(ClO2)BF4 (Cc, no. 9) was studied in r2SCAN+rVV10, where its average QTAIM atomic volume of B equals 1.0 Å3, its average QTAIM atomic volume of Cl equals 10.3 Å3, its average QTAIM atomic volume of O equals 15.1 Å3 and its average QTAIM atomic volume of F equals 14.5 Å3.
NiPSe3(001) (C2/m, no. 12) (outermost layer 3 Se, subsurface P) was studied in r2SCAN+rVV10, where its out-of-plane displacement of outer selenium atoms (positive away from the slab centre) equals 0.02 Å.
Within LDA, α-GeSe (Pnma) (+0.75% uniaxial strain along [010]) (remark: doubtful) is found to have a harmonic mean of the directional hole effective masses of 1.533 m_0.
Within r2SCAN+rVV10, Fm-3m Ag(110) on I-42d CuInS2(101), fit 3 (remark: this method failed a lab check: work of separation) is found to have a work per unit area to separate the interface into two free surfaces of 1.25 J/m².
Within r2SCAN, Np2Be4AlSi3 (P-4m2) is found to have an unscreened Drude plasma frequency ħω_p of 3.56 eV, a lowest bare plasma energy over all polarisations of 2.56 eV, a ħω of the lowest plasmon of 16.76 eV, a solar absorptivity of the opaque material of 46 %, a luminous transmittance of a 10 nm thick film of 25 % and a spectral extent of optical hyperbolicity of 0.00 eV.
Within r2SCAN, TiPd2Al (P63/mmc, no. 194) is found to have a mass per unit volume of 7.553 g cm⁻³, an avg. NN distance r_NN of 2.593 Å, an a of 4.207 Å, a lattice parameter c of 8.252 Å and a Ti–neighbour distance averaged over the 8 closest atoms of 2.778 Å.
MgVO2 (R-3m, no. 166) was studied in GW (G0W0@r2SCAN), where its calculated direct band gap equals 3.00 eV, its calculated band-gap energy (incl. SOC) equals 2.76 eV, its QP renormalization factor Z_VBM equals 0.71 and its quasiparticle renormalization factor Z at the CBM equals 0.81.
Conduction electrons in Cd2ZnO3 (Imm2, no. 44) was studied in HSE06 with spin–orbit coupling, where its peak τ-scaled power factor σS²/τ at room temperature equals 1.7 ×10¹⁰ W/(m K² s), its peak τ-scaled power factor σS²/τ at 600 K equals 4.6 ×10¹⁰ W/(m K² s) and its peak τ-scaled power factor σS²/τ at 900 K equals 8.5 ×10¹⁰ W/(m K² s).